Calculated properties

r2SCAN meta-GGA gives sodalite-type Sr4Al6O16S (I-43m) a heat of formation of -3.10 eV atom⁻¹.

r²SCAN+rVV10 gives ZnGdRbTe3 (Cmcm) a total magnetic moment per atom of 0.00 μB per atom.

r²SCAN+rVV10 shifted to the HSE06 gap gives V2Ra3S8 (R-3m) a computed energy difference ΔE (absorption onset minus band gap) of 0.18 eV, a direct absorption edge (α = 10 μm⁻¹) of 2.56 eV, a direct-transition absorption coefficient α(589 nm) of 0.00 per μm and a η_max of an ideal 0.5 μm thick solar cell (direct transitions only) of 12.6 %.

HSE06 hybrid DFT predicts that C10H16CuIN4S2 (C2/c) has a computed minimum direct band gap of 4.22 eV, a computed electronic band gap Eg with SOC included of 4.07 eV and a computed smallest same-k valence-to-conduction gap with SOC of 4.19 eV.